GGA-PBE gives Ga4N3As (space group Pmm2) a cell volume of 113.2 Å³ and a number of formula units Z of 1.
GGA-PBEsol predicts that Sc2In2GaN5 (space group R3m) has a volume of the unit cell (hexagonal axes) of 341.9 Å³ and a number of atoms in the cell of 30.